DFT results

crystal; symmetry; method; cell volume V (20 atoms) [Å³]; volume per atom [Å³]
CoThTe3; Cmcm, no. 63; r²SCAN; 516.8; 25.84